First-principles data

amorphous Hf-Ti-La-O (cation ratio Hf:Ti:La = 63:20:17) was studied in r2SCAN+rVV10 (remark: a learned potential made the glass), where its average Born effective charge of Hf equals 4.98 e, its average Born effective charge of La equals 4.35 e, its average Born effective charge of O equals -2.51 e and its average Born effective charge of Ti equals 4.69 e.

orthorhombic Y3CP [Cmcm] was studied in r²SCAN, where its enthalpy of formation equals -0.94 eV/atom.

Within r²SCAN, monoclinic Na3InP2O8 [P21/c] is found to have a ΔE(VB1–VB2) of 0.00 eV.

Within r²SCAN, hexagonal Ru2Ba5O9Cl2 [P63/mmc] is found to have a mean on-site interatomic force constant (IFC) for Ba of 93 N/m, a mean on-site interatomic force constant (IFC) for Ru of 581 N/m, a mean on-site interatomic force constant (IFC) for O of 169 N/m and a mean on-site interatomic force constant (IFC) for Cl of 30 N/m.